DFT results

Crystal	Space group	Functional	Magnetic moment [μB per atom]
CuKBr2F	P21/m	r2SCAN+U+rVV10	0.00